Simulation summary

crystal; symmetry; functional; DD-r2SCANH minimum direct gap minus fundamental gap [eV]
SrCN2; Pnnm; DD-r2SCANH with spin-orbit coupling; 0.70
Cs₃GaS₃; C2/m; DD-r2SCANH with spin-orbit coupling; 0.00